We ran r²SCAN+D3(BJ)-ATM+SOC on trigonal MgYAu2Cd2 (#164) and found that its density of states within about 0.2 eV of the Fermi energy is 0.435 states/eV per atom.

When tetragonal Cr4BC (#97) ((001) in-plane biaxial strain of +0.8%) is calculated with AM05, the density of states within about 0.2 eV of the Fermi energy is 0.854 states/eV per atom.